At the PET-OMat-S (machine-learned potential) level, MoCoRhCu (space group I-4m2) shows a formation energy per atom of 0.08 eV/atom.
According to r2SCAN, NaCoGeO4 (space group P2/m) (NM calculation) has a bulk modulus B0 of 105 GPa.
At the SevenNet-0 (machine-learned potential) level, MgZn2O3 (space group P3m1) (+1.5% strain along the [0001] axis, no transverse cell relaxation) shows a total energy per atom referenced to zero strain of 1.820 meV atom⁻¹ and a uniaxial stress σ (positive in tension) of 3.131 GPa.
According to r2SCAN+rVV10, ZnSiSbAs (space group Cc) has an average electron effective mass of 0.29 m0.
According to PBEsol, T2-MgAl2C2 (+1% uniaxial deformation along [11-20]) (remark: doubtful) has a hole effective mass (harmonic mean over directions) of 0.615 m0.
At the r2SCAN+rVV10 level, Li4H (space group P-3m1) shows a D_calc of 0.63 g/cm^3, a cohesive energy per atom of 1.91 eV/atom and a density of states at the Fermi level of 0.261 per eV per atom.
At the PBEsol level, SrZnPF (space group P4/nmm) shows an elastic constant C33 of 92.22 GPa, an elastic constant C44 of 38.17 GPa, a VRH Poisson's ratio of 0.257, a longitudinal acoustic velocity (polycrystalline average) of 4.943 km s⁻¹, a polycrystalline transverse sound velocity of 2.826 km s⁻¹ and an elastic-constant Debye temperature TD of 358.6 K.
According to r2SCAN, LiMg2In (space group F-43m) (NM calculation) has a V/N of 20.7 Å³/atom.
According to the study of doping limits (r2SCAN+rVV10, against HSE06's band edges), Cu2B3N3I2 (space group P321) has a p-type Fermi-level pinning energy above the valence-band maximum of 0.20 eV.
At the r2SCAN+D4 level, scandium oxyiodide (space group P2_1/c) shows a V/N of 22.9 Å³/atom.
According to r2SCAN, NaLi4Ba (space group F-43m) has a max. atomic moment of 0.06 Bohr magnetons, a magnetisation μ0M of 0.02 T, an absolute value of the spin polarization at EF of 39 % and an energy of the lowest non-ferromagnetic order relative to the ferromagnetic state of 3 meV per magnetic atom.
At the r2SCAN level, S2I2 (space group Aea2) shows a V/N of 41.5 Å³/atom.
According to PBEsol, Ti2AlC MAX phase (+3% (0001) biaxial strain) has a N(E) within ~0.2 eV of EF of 0.328 states/eV per atom, a total energy per atom referenced to zero strain of 25.65 meV atom⁻¹ and an average in-plane stress (σxx + σyy)/2 (tensile > 0) of 9.575 GPa.
At the r2SCAN level, Ti3Cd2 (space group I4/mmm) shows a V/N of 18.5 Å³/atom.
At the r2SCAN+rVV10 level, Cs3OBr (space group P6_3/mmc) shows a D_calc of 4.57 g/cm^3, an energy relative to competing phases of -33 meV atom⁻¹ and a cohesive energy per atom of 2.91 eV/atom.
According to r2SCAN+rVV10, BiB3S6 (space group R3) has a formation energy per atom of -0.43 eV/atom.